Computed values

When Rb2LiInF6 in C2/c (non-spin-polarized) is calculated with r2SCAN, the volume is 19.5 Å3/atom.
We ran r2SCAN+rVV10 on Na2ReBr6 in R-3 and found that its density is 4.63 g cm⁻³, its decomposition energy ΔEd (compound minus competing phases) is -19 meV/atom and its E_coh is 3.17 eV/atom.
When Ti2Au2Cd5 in I4/mmm is calculated with PBE, the smallest unscreened plasma frequency for any polarisation direction is 3.28 eV, the free-carrier plasma frequency along the direction where it is highest is 5.73 eV, the root-mean-square band velocity at EF is 7.30 10⁵ m/s, the resistivity–mean free path product is 15.9 10⁻¹⁶ Ω m², the ρ × λ (best axis) is 13.3 10⁻¹⁶ Ω m² and the product of bulk resistivity and mean free path along the least favourable axis is 26.4 10⁻¹⁶ Ω m².
When BaSrHfTiO6 in Cm is calculated with PBE0, the theoretical direct gap Eg,dir is 4.750 eV.
When KTl2MoF6 in Fm-3m is calculated with r2SCAN+U, the theoretical minimum direct energy gap is 2.39 eV.
When a sheet of ZrSSe in P3m1 (3 layers) is calculated with rev-vdW-DF2, the cleavage energy Ecl is 0.34 J m⁻².
When TiMoC in I41md is calculated with optB88-vdW, the DOS near EF (about ±0.2 eV) is 0.708 states/eV per atom.
We ran r2SCAN+rVV10 on HoSeF in Pnma and found that its density is 7.02 g cm⁻³ and its decomposition energy ΔEd (compound minus competing phases) is 2 meV/atom.